Simulation summary

| Crystal | Functional | Shortest distance across [Å] | Interface dipole [eV] |
|---|---|---|---|
| SrNbO<sub>3</sub>(010) [Pnma]/BaO(100) [Fm-3m] interface | r²SCAN+rVV10 | 2.08 | 0.95 |
| LaRh<sub>2</sub>(100) [Fd-3m]/AlInP<sub>2</sub>(100) [P-4m2] [zincblende (110)] interface | r²SCAN+rVV10 | 2.26 | -1.16 |
| Mg(10-11) [P6<sub>3</sub>/mmc]/La<sub>2</sub>O<sub>3</sub>(110) [Ia-3] interface | r²SCAN+rVV10 | 1.95 | 2.40 |
| P63/mmc Ti3SiC2(0001) on Fm-3m Ar(100) | r²SCAN+rVV10 | 3.85 | 0.13 |